Simulation summary

Crystal  Symmetry  Method  Result
Sc6GeTe3S2  C2/m  r²SCAN  states at the Fermi level per eV per atom of its element (Sc 3d) 0.84; states at the Fermi level per eV per atom of its element (Ge 4s) 0.006; states at the Fermi level per eV per atom of its element (Ge 4p) 0.093; states at the Fermi level per eV per atom of its element (Te 5s) 0.005; states at the Fermi level per eV per atom of its element (Te 5p) 0.084; states at the Fermi level per eV per atom of its element (S 3p) 0.036
Y3RhTe  P21/m  r2SCAN+rVV10  states at the Fermi level per eV per atom of its element (Y 4d) 0.81; states at the Fermi level per eV per atom of its element (Rh 4d) 0.18; states at the Fermi level per eV per atom of its element (Te 5s) 0.017; states at the Fermi level per eV per atom of its element (Te 5p) 0.090
FeNiPd  I4mm  r²SCAN  states at the Fermi level per eV per atom of its element (Fe 3d) 0.76; states at the Fermi level per eV per atom of its element (Ni 3d) 0.56; states at the Fermi level per eV per atom of its element (Pd 4d) 0.27
BaIr2Sn4  Pnma  r²SCAN  states at the Fermi level per eV per atom of its element (Ba 5d) 0.24; states at the Fermi level per eV per atom of its element (Ir 5d) 0.30; states at the Fermi level per eV per atom of its element (Sn 5s) 0.037; states at the Fermi level per eV per atom of its element (Sn 5p) 0.25
Zr8Ga4CN3  P-3m1  r²SCAN  states at the Fermi level per eV per atom of its element (Zr 4d) 0.51; states at the Fermi level per eV per atom of its element (Ga 4s) 0.011; states at the Fermi level per eV per atom of its element (Ga 4p) 0.17; states at the Fermi level per eV per atom of its element (C 2p) 0.034; states at the Fermi level per eV per atom of its element (N 2p) 0.039
Ca8Rh2Ag  Cm  r²SCAN  states at the Fermi level per eV per atom of its element (Ca 3d) 0.42; states at the Fermi level per eV per atom of its element (Rh 4d) 0.20; states at the Fermi level per eV per atom of its element (Ag 4d) 0.024
Ba3PtIn2  C2/c  r²SCAN  states at the Fermi level per eV per atom of its element (Ba 5d) 0.59; states at the Fermi level per eV per atom of its element (Pt 5d) 0.19; states at the Fermi level per eV per atom of its element (In 5s) 0.024; states at the Fermi level per eV per atom of its element (In 5p) 0.88
Hf4Ti2In3  C2/m  r²SCAN  states at the Fermi level per eV per atom of its element (Hf 5d) 0.90; states at the Fermi level per eV per atom of its element (Ti 3d) 0.98; states at the Fermi level per eV per atom of its element (In 5s) 0.019; states at the Fermi level per eV per atom of its element (In 5p) 0.25
V2MoTe6  C2/m  r2SCAN+rVV10  states at the Fermi level per eV per atom of its element (V 3d) 0.31; states at the Fermi level per eV per atom of its element (Mo 4d) 0.35; states at the Fermi level per eV per atom of its element (Te 5s) 0.002; states at the Fermi level per eV per atom of its element (Te 5p) 0.10
LaScMg4  Cm  r²SCAN  states at the Fermi level per eV per atom of its element (La 5d) 1.15; states at the Fermi level per eV per atom of its element (La 4f) 0.11; states at the Fermi level per eV per atom of its element (Sc 3d) 1.28
Mg2Ru5SnSi2  P4/mbm  r²SCAN  states at the Fermi level per eV per atom of its element (Ru 4d) 1.00; states at the Fermi level per eV per atom of its element (Sn 5s) 0.018; states at the Fermi level per eV per atom of its element (Sn 5p) 0.20; states at the Fermi level per eV per atom of its element (Si 3p) 0.15
SrAg2SnSi  I4mm  r²SCAN  states at the Fermi level per eV per atom of its element (Sr 4d) 0.27; states at the Fermi level per eV per atom of its element (Ag 4d) 0.068; states at the Fermi level per eV per atom of its element (Sn 5s) 0.039; states at the Fermi level per eV per atom of its element (Sn 5p) 0.50; states at the Fermi level per eV per atom of its element (Si 3p) 0.35
CaMg2Au2In2  R-3m  r²SCAN  states at the Fermi level per eV per atom of its element (Ca 3d) 0.42; states at the Fermi level per eV per atom of its element (Au 5d) 0.066; states at the Fermi level per eV per atom of its element (In 5s) 0.038; states at the Fermi level per eV per atom of its element (In 5p) 0.56
Cu6GaSi  P-6m2  r²SCAN  states at the Fermi level per eV per atom of its element (Cu 3d) 0.12; states at the Fermi level per eV per atom of its element (Ga 4s) 0.078; states at the Fermi level per eV per atom of its element (Ga 4p) 0.53; states at the Fermi level per eV per atom of its element (Si 3p) 0.45
quaternary Heusler CrFeCoGa  -  r²SCAN  states at the Fermi level per eV per atom of its element (Cr 3d) 0.62; states at the Fermi level per eV per atom of its element (Fe 3d) 0.44; states at the Fermi level per eV per atom of its element (Co 3d) 0.088; states at the Fermi level per eV per atom of its element (Ga 4s) 0.047; states at the Fermi level per eV per atom of its element (Ga 4p) 0.073
Fe4GaAl3  Pmmm  r²SCAN  states at the Fermi level per eV per atom of its element (Fe 3d) 0.33; states at the Fermi level per eV per atom of its element (Ga 4s) 0.006; states at the Fermi level per eV per atom of its element (Ga 4p) 0.083; states at the Fermi level per eV per atom of its element (Al 3p) 0.073
Co2MnIn  P4/mmm  r²SCAN  states at the Fermi level per eV per atom of its element (Co 3d) 0.75; states at the Fermi level per eV per atom of its element (Mn 3d) 0.40; states at the Fermi level per eV per atom of its element (In 5s) 0.006; states at the Fermi level per eV per atom of its element (In 5p) 0.16
Ag2CuCl6  P21/c  r2SCAN+U+rVV10  states at the Fermi level per eV per atom of its element (Ag 4d) 0.076; states at the Fermi level per eV per atom of its element (Cu 3d) 0.003; states at the Fermi level per eV per atom of its element (Cl 3p) 0.052
Sr12Sn4N3  P4/mmm  r²SCAN  states at the Fermi level per eV per atom of its element (Sr 4d) 0.32; states at the Fermi level per eV per atom of its element (Sn 5s) 0.006; states at the Fermi level per eV per atom of its element (Sn 5p) 1.37; states at the Fermi level per eV per atom of its element (N 2p) 0.26
La6BiSb2Se3  C2/m  r2SCAN+rVV10  states at the Fermi level per eV per atom of its element (La 5d) 0.64; states at the Fermi level per eV per atom of its element (La 4f) 0.13; states at the Fermi level per eV per atom of its element (Bi 6s) 0.002; states at the Fermi level per eV per atom of its element (Bi 6p) 0.12; states at the Fermi level per eV per atom of its element (Sb 5s) 0.002; states at the Fermi level per eV per atom of its element (Sb 5p) 0.096
Ca4GaSn3  Pmm2  r²SCAN  states at the Fermi level per eV per atom of its element (Ca 3d) 0.22; states at the Fermi level per eV per atom of its element (Ga 4s) 0.018; states at the Fermi level per eV per atom of its element (Ga 4p) 0.33; states at the Fermi level per eV per atom of its element (Sn 5s) 0.013; states at the Fermi level per eV per atom of its element (Sn 5p) 0.18
Mg17PtAl11  Cm  r²SCAN  states at the Fermi level per eV per atom of its element (Pt 5d) 0.20; states at the Fermi level per eV per atom of its element (Al 3p) 0.32
Hf3Ti3NiSb2  P-62m  r²SCAN  states at the Fermi level per eV per atom of its element (Hf 5d) 0.49; states at the Fermi level per eV per atom of its element (Ti 3d) 0.66; states at the Fermi level per eV per atom of its element (Ni 3d) 0.26; states at the Fermi level per eV per atom of its element (Sb 5s) 0.003; states at the Fermi level per eV per atom of its element (Sb 5p) 0.048
VW4Mo4  Fmmm  r²SCAN  states at the Fermi level per eV per atom of its element (V 3d) 0.50; states at the Fermi level per eV per atom of its element (W 5d) 0.29; states at the Fermi level per eV per atom of its element (Mo 4d) 0.34